Calculated properties

1. MgNiFeSnSe₄ in No. 6: r²SCAN+rVV10 maximum on-site magnetic moment 3.16 μ_B, spontaneous magnetization 0.00 T, absolute spin polarisation at the Fermi level 0.00 %, ferromagnetic stabilization energy relative to the lowest competing magnetic order -203 meV per magnetic atom